First-principles data

* NiAs-type baria in P6_3/mmc: HSE06 hybrid DFT cell volume 81.61 Å³, number of atoms in the cell 4
* LaTi2MgC in P4/mmm: r2SCAN meta-GGA unit cell volume 98.49 Å³, number of formula units Z 1